Simulation summary

With SCAN, we obtain for MgYZr2C [P4/mmm] a conventional cell volume (Z = 1) of 104.4 Å³ and a volume per atom of 20.88 Å³.
Calculations on TiVMo$_2$N$_4$ [P-6m2, No. 187] with PBEsol yield a conventional cell volume (8 atoms) of 74.64 Å³.
Calculations on AlSe [I4/mcm, No. 140] with PBEsol yield a cell volume (16 atoms) of 352.7 Å³ and a volume per atom of 22.04 Å³.
With rVV10, we obtain for cubic V$_3$Si a unit cell volume (Z = 2) of 104.7 Å³.
With SevenNet-0 (machine-learned potential), we obtain for SrMgIn$_4$Pd$_2$ [Immm, No. 71] a cell volume V of 379.2 Å³ and a number of formula units Z of 2.
Calculations on MgNiO$_3$ [R-3, No. 148] with r2SCAN+U yield a conventional cell volume (hexagonal axes) of 278.7 Å³ and a number of formula units Z of 6.
With MACE-MPA-0 (machine-learned potential), we obtain for dhcp Pd a cell volume V of 62.27 Å³, a number of atoms in the cell of 4 and a volume per atom of 15.57 Å³.
Calculations on ScHf$_2$Ir$_4$Zn [R-3m, No. 166] with r²SCAN yield a volume of the conventional unit cell (hexagonal axes) of 390.5 Å³ and a number of atoms in the cell of 24.
With r²SCAN, we obtain for GaAuBi2 [R3m] a volume of the conventional unit cell (hexagonal axes) of 385.2 Å³ and a number of atoms in the cell of 12.
With HSE06, we obtain for GaV2O6 [Cm] a volume of the unit cell of 264.6 Å³ and a number of atoms in the cell of 18.
With MACE-MPA-0 (machine-learned potential), we obtain for Ca$_2$CuAl$_3$ [R-3m, No. 166] a volume of the conventional unit cell (hexagonal axes) of 364.8 Å³ and a number of formula units Z of 3.
Calculations on YP$_5$ [P2$_1$/m, No. 11] with r²SCAN yield a cell volume of 245.5 Å³ and a number of formula units Z of 2.
With r2SCAN+rVV10, we obtain for chalcopyrite ZnSiAs$_2$ a conventional cell volume (16 atoms) of 339.8 Å³.
Calculations on ellisite (Tl$_3$AsS$_3$) with r²SCAN yield a unit cell volume (hexagonal axes) of 580.1 Å³, a number of atoms in the cell of 21 and a volume per atom of 27.62 Å³.
Calculations on TiSe$_2$I$_2$ [C2/m, No. 12] with r2SCAN+D3(BJ) yield a unit cell volume (Z = 4) of 603.5 Å³ and a volume per atom of 30.18 Å³.
With r²SCAN, we obtain for Ca$_2$ScTaO$_6$ [I4/m, No. 87] a conventional cell volume (20 atoms) of 246.7 Å³.
With MACE-MPA-0+D3(BJ) (machine-learned potential), we obtain for HfGeO$_4$ [P2$_1$/m, No. 11] a volume of the unit cell of 134.8 Å³ and a number of atoms in the cell of 12.
Calculations on Rb$_2$N$_3$I [P4/mbm, No. 127] with rMS-RPBEl yield a unit cell volume of 373.9 Å³ and a number of formula units Z of 2.
With PBEsol, we obtain for SrVSb$_2$ [I4/mmm, No. 139] a unit cell volume (16 atoms) of 415.7 Å³ and a volume per atom of 25.98 Å³.
With LDA, we obtain for Sc$_2$OsNi [P4/mmm, No. 123] a unit cell volume (Z = 1) of 61.06 Å³ and a volume per atom of 15.26 Å³.
With r²SCAN, we obtain for Pd$_2$Pt$_2$In [C2/c, No. 15] a unit cell volume of 318.6 Å³, a number of formula units Z of 4 and a volume per atom of 15.93 Å³.
Calculations on LuSc(BO$_3$)$_2$ [R-3, No. 148] with r²SCAN yield a unit cell volume (hexagonal axes, Z = 3) of 318.6 Å³.
Calculations on Hf$_4$Al$_3$ [P6/mmm, No. 191] with r²SCAN yield a unit-cell volume of 133.2 Å³, a number of atoms in the cell of 7 and a volume per atom of 19.03 Å³.
With PET-OMat-S (machine-learned potential), we obtain for Cr$_2$CuN [Pmmn, No. 59] a conventional cell volume (8 atoms) of 82.33 Å³ and a volume per atom of 10.29 Å³.
With PET-OMat-S (machine-learned potential), we obtain for MoWCo$_3$Pt$_4$ [Cm, No. 8] a unit cell volume (Z = 2) of 251.1 Å³ and a volume per atom of 13.95 Å³.
Calculations on B$_4$AlSbP$_2$As$_2$ [Imm2, No. 44] with BEEF-vdW yield a cell volume V of 305.6 Å³, a number of atoms in the cell of 20 and a volume per atom of 15.28 Å³.
With r²SCAN, we obtain for LaZnSbN [R3m] a volume of the unit cell (hexagonal axes, 12 atoms) of 277.1 Å³.
With r²SCAN, we obtain for K$_5$AgO$_2$Se [P4/mmm, No. 123] a unit cell volume (9 atoms) of 255.1 Å³.
Calculations on Ag2In [P63/mmc] with r²SCAN yield a unit-cell volume (Z = 2) of 114.5 Å³.
Calculations on Be4TeSe3 [P-43m] with PET-OMat-S (machine-learned potential) yield a cell volume V of 149.3 Å³ and a number of formula units Z of 1.
Calculations on ordered HgSe$_{0.5}$Te$_{0.5}$ [Pmc2$_1$, No. 26] with PBEsol (remark: doubtful) yield a unit cell volume of 252.9 Å³ and a number of atoms in the cell of 8.
With r²SCAN, we obtain for Zr$_3$Cu$_4$SiGe [P-6, No. 174] a volume of the conventional unit cell (9 atoms) of 140.5 Å³ and a volume per atom of 15.61 Å³.